r2SCAN + spin-orbit coupling predicts that electron transport in RbPt2S3 [R-3m, #166] has a thermoelectric power at 300 K and a carrier density of 1e+18 cm⁻³ of -537 μV/K, a thermoelectric power at 300 K and a carrier density of 1e+19 cm⁻³ of -340 μV/K, a thermoelectric power at 300 K and a carrier density of 1e+20 cm⁻³ of -158 μV/K and a thermoelectric power at 300 K and a carrier density of 1e+21 cm⁻³ of -45 μV/K.
r2SCAN+U gives Nd3Ti4O12 [Pnma, #62] a ⟨q_Bader⟩(Nd) of 2.23 e, a ⟨q_Bader⟩(Ti) of 2.28 e and a ⟨q_Bader⟩(O) of -1.32 e.
r2SCAN meta-GGA gives Sc2RhPtAl4 [Amm2, #38] a bulk modulus K of 119 GPa.
r2SCAN + spin-orbit coupling gives TeSe2 [P21] (remark: The undoped crystal's own electrons and holes change the coefficient by 10 μV/K or more up to 10¹⁸ per cm³ at 900 K, and the second set's often at heavier doping and lower temperature too. Those values hang on the gap, and on giving electrons and holes the same relaxation time. r2SCAN usually makes a gap too narrow. HSE06 gives these bands a gap of 1.25 eV) a relaxation-time-normalized electrical conductivity of the undoped crystal along its most conductive axis at 600 K of 0.0022 ×10¹⁸ per Ω m s, a relaxation-time-normalized electrical conductivity of the undoped crystal along its most conductive axis at 900 K of 0.075 ×10¹⁸ per Ω m s, an electrical conductivity divided by relaxation time (undoped, second-best conducting axis, 600 K) of 0.0017 ×10¹⁸ per Ω m s, an electrical conductivity divided by relaxation time (undoped, second-best conducting axis, 900 K) of 0.055 ×10¹⁸ per Ω m s, an electrical conductivity divided by relaxation time (undoped, third-best conducting axis, 600 K) of 0.0014 ×10¹⁸ per Ω m s and an electrical conductivity divided by relaxation time (undoped, third-best conducting axis, 900 K) of 0.048 ×10¹⁸ per Ω m s.
r2SCAN meta-GGA gives scandium nickel borocarbide [I4/mmm, #139] a formation energy from the elements of -0.54 eV atom⁻¹.
HSE06 hybrid DFT gives Mg2NiRuSb2 [Ibam, #72] a calculated bandgap energy of 0.00 eV.
DFT-LDA predicts that RbKLi2Se2 [P4mm, #99] has a formation energy from the elements of -1.27 eV atom⁻¹.
r2SCAN meta-GGA gives TiWMnFe [F-43m, #216] a reflectance at a wavelength of 450 nm of 57 %, a reflectance at a wavelength of 550 nm of 63 %, a reflectance at a wavelength of 633 nm of 61 % and a reflectance at a wavelength of 650 nm of 61 %.
r2SCAN+rVV10 with HSE06 band edges predicts that Ta on Mo's site in 3R-MoSe2 [R3m] (in the growth that favours it most) has a formation energy (EF = Eg/2) of -0.42 eV.
HSE06+D3 gives rubidium auride [F-43m, #216] a net magnetization of 0.00 Bohr magnetons per atom.
HSE06 hybrid DFT predicts that CsAlBP2O8(OH) [P2_1/c, #14] has a calculated smallest direct band-gap energy Eg,dir of 7.20 eV and a calculated E_gap with SO coupling of 7.20 eV.
r2SCAN meta-GGA predicts that the (10-11) surface of InMo6S8 [R-3] (ending in In over S) has an E_vac − EF of 4.49 eV.
r2SCAN meta-GGA gives Sn-119 Mossbauer data on CaFe4Sn6 [I-42m, #121] a mean isomer shift δ with respect to CaSnO3 or SnO2 of 2.11 mm/s.
r2SCAN+U gives GaMoF6 [R-3] a mean atomic volume of 12.7 A^3/atom.
r2SCAN meta-GGA predicts that Zn8Al [I4/mmm, #139] has an unscreened intraband plasma energy of 9.36 eV, a lowest bare plasma energy over all polarisations of 6.84 eV, a lowest plasmon energy ħω_pl of 12.63 eV, a −ε1/ε2 at 633 nm of 0.44, an opaque-surface solar absorptance α_sol of 18 % and a VLT (10 nm film) of 9 %.
r2SCAN meta-GGA gives CsMn(CN)3 [Fm-3m] (at 600 K) a volumetric specific heat at constant volume of 2.20 MJ/(m³ K).
r2SCAN+U predicts that MgMnO3 ilmenite has a phonon mean free path at 50% cumulative lattice thermal conductivity at 300 K (BTE, r2SCAN+U) of 59.3 nm and a r2SCAN+U BTE 4ph share of heat-carrying phonon scattering at T = 300 K of 3.8 %.
r2SCAN meta-GGA gives MgSc2S3 [P-3m1] a λ_dip (reflectance) of 420 nm and a reflectance at the dip of 7 %.
r2SCAN meta-GGA predicts that DyBi2O4Cl [P4/mmm, #123] has a bulk modulus K of 78 GPa.
r2SCAN meta-GGA predicts that Cs2Na3TlO4 [P2_1/c, #14] has a mean atomic volume of 19.1 A^3/atom.
r2SCAN + spin-orbit coupling gives electron transport in MgGaAlTe4 [I-4, #82] a thermoelectric power at 300 K and a carrier density of 1e+18 cm⁻³ of -366 μV/K, a thermoelectric power at 300 K and a carrier density of 1e+19 cm⁻³ of -180 μV/K and a thermoelectric power at 300 K and a carrier density of 1e+20 cm⁻³ of -55 μV/K.
r2SCAN meta-GGA predicts that a statistically disordered mixed crystal of Hf0.5Zr0.5N [Fm-3m, #225] has a formation energy from the elements of -1.91 eV atom⁻¹.
r2SCAN meta-GGA gives ordered Ge0.4375Si0.5625 [Pm, #6] (temperature: 600 K) a lattice heat conductivity of 17 W/(m K), an isotopically pure lattice thermal conductivity of 17 W/(m K), a lattice thermal conductivity at a grain size of 100 nm of 5.9 W/(m K), a phonon thermal diffusivity Dph of 8.9 mm²/s, a volumetric specific heat at constant volume of 1.87 MJ/(m³ K) and a heat-capacity-weighted phonon–phonon linewidth in per cent of frequency of 0.82.
r2SCAN+rVV10 with HSE06 band edges gives interstitial Cd in MgCdSe2 [R3m] (remark: further charges may be stable) a (+2/0) charge transition level above the VBM of 2.11 eV and a (+2/0) charge transition level below the CBM of 0.20 eV.